| formula | symmetry | method | result |
|---|---|---|---|
| gamma-Ti3O5 | C2/c | r²SCAN+U | mean atoms-in-molecules (AIM) basin volume for Ti 7.8 Å^3; mean atoms-in-molecules (AIM) basin volume for O 12.8 Å^3 |
| mercury(I) nitrite | P2_1/c | r²SCAN+rVV10 | mean atoms-in-molecules (AIM) basin volume for Hg 26.1 Å^3; mean atoms-in-molecules (AIM) basin volume for N 9.9 Å^3; mean atoms-in-molecules (AIM) basin volume for O 14.0 Å^3 |
| barium sulphite | P2_1/m | DFT (r2SCAN) | mean atoms-in-molecules (AIM) basin volume for Ba 23.9 Å^3; mean atoms-in-molecules (AIM) basin volume for S 11.0 Å^3; mean atoms-in-molecules (AIM) basin volume for O 15.6 Å^3 |
| CsAgS4 | P212121 | r²SCAN+rVV10 | mean atoms-in-molecules (AIM) basin volume for Cs 36.1 Å^3; mean atoms-in-molecules (AIM) basin volume for Ag 21.1 Å^3; mean atoms-in-molecules (AIM) basin volume for S 26.1 Å^3 |
| Ba3O9Pt2Sc | P-3m1 | DFT (r2SCAN) | mean atoms-in-molecules (AIM) basin volume for Ba 21.0 Å^3; mean atoms-in-molecules (AIM) basin volume for Pt 11.7 Å^3; mean atoms-in-molecules (AIM) basin volume for Sc 8.2 Å^3; mean atoms-in-molecules (AIM) basin volume for O 11.9 Å^3 |
| La3Cu2Ga9 | Immm | DFT (r2SCAN) | mean atoms-in-molecules (AIM) basin volume for La 22.2 Å^3; mean atoms-in-molecules (AIM) basin volume for Cu 16.3 Å^3; mean atoms-in-molecules (AIM) basin volume for Ga 19.5 Å^3 |
| K2CeScS4 | P2/m | r²SCAN+rVV10 | mean atoms-in-molecules (AIM) basin volume for K 20.8 Å^3; mean atoms-in-molecules (AIM) basin volume for Ce 20.0 Å^3; mean atoms-in-molecules (AIM) basin volume for Sc 10.8 Å^3; mean atoms-in-molecules (AIM) basin volume for S 32.6 Å^3 |
| P3Ti3V2 | P6_3/mcm | DFT (r2SCAN) | mean atoms-in-molecules (AIM) basin volume for Ti 10.9 Å^3; mean atoms-in-molecules (AIM) basin volume for V 9.9 Å^3; mean atoms-in-molecules (AIM) basin volume for P 18.6 Å^3 |